Compound  Symmetry  Functional  Result
CsKTaBr4I2  I-4m2, no. 119  PET-MAD-S 1.6 (machine-learned potential)  volume of the conventional unit cell 658.1 Å³; number of atoms in the cell 18
Lu24Cu7VO48  P1, no. 1  r²SCAN+U  unit cell volume 979.2 Å³; number of formula units Z 1
Ga2Al4O9  P3c1  HSE06  cell volume V 265.2 Å³; number of formula units Z 2
HgTi2N2Cl4  P21/c, no. 14  r2SCAN  unit cell volume (Z = 4) 765.4 Å³